Computed values

GdSF (space group P4/nmm) | r2SCAN | mean Gd on-site force constant 152 N/m | mean S on-site force constant 124 N/m | mean F on-site force constant 85 N/m
Ga2AlCrS6 (space group C2/c, no. 15) | r2SCAN | rms displacement u_rms of Cr along [100] at T = 298 K 0.077 angstrom | b-axis RMS displacement of Cr at 298 K 0.072 angstrom | √⟨u_c²⟩ of Cr at 298 K 0.070 angstrom | rms displacement u_rms of S along [100] at T = 298 K 0.098 angstrom | b-axis RMS displacement of S at 298 K 0.087 angstrom | √⟨u_c²⟩ of S at 298 K 0.081 angstrom